Calculated properties

Q: What does r2SCAN+rVV10 give for BaAg2SiTeS3 [Cm]?
A: The formation enthalpy is -0.93 eV atom⁻¹.

Task: estimate the r2SCAN+U result for PuH2CP2O6 [C2/m].
Answer: energy above the convex hull 86 meV/atom and mass density 4.93 g cm⁻³

Task: estimate the r2SCAN+D4+SOC result for La3Te4 [I-43d].
Answer: D(E) averaged from about 0.4 eV below to about 0.4 eV above EF 0.791 states/eV per atom

Task: estimate the r2SCAN+rVV10 result for Bi2ZnSe4 [C2/m].
Answer: energy above the convex hull 61 meV/atom, E_coh 3.00 eV atom⁻¹, mass density 7.26 g cm⁻³ and formation energy with SOC -0.414 eV atom⁻¹

Task: estimate the r2SCAN meta-GGA result for Ba3LaRhO6 [R-3c].
Answer: incompressibility 103 GPa

Task: estimate the HSE06 hybrid DFT result for Ag2WO2F4 [Pbcn].
Answer: calculated Eg 4.27 eV

Task: estimate the r2SCAN meta-GGA result for Sr3RhRu2O9 [P-3m1].
Answer: Sr 4d partial density of states at the Fermi level per eV per Sr atom 0.021, Rh 4d partial density of states at the Fermi level per eV per Rh atom 0.47, Ru 4d partial density of states at the Fermi level per eV per Ru atom 0.73 and O 2p partial density of states at the Fermi level per eV per O atom 0.088

Task: estimate the r2SCAN meta-GGA result for Ca2Ag2SiO5 [C2] (no spin).
Answer: formation enthalpy -2.34 eV atom⁻¹